Crystal  Symmetry  System  Theory  Remark  Phonon thermal conductivity in the a direction inside one 100 nm grain [W m-1 K-1]  κ_L along b in a single 100 nm grain [W m-1 K-1]  Lattice thermal conductivity κ_L of an individual 100 nm crystallite along the c axis [W m-1 K-1]
Ba3Mg2Sb4  C2/m  temperature: 600 K  r²SCAN+rVV10  metallic, and in good metals electrons carry most of the heat; the lattice part leaves out scattering by electrons, so may be too high  0.79  0.99  0.77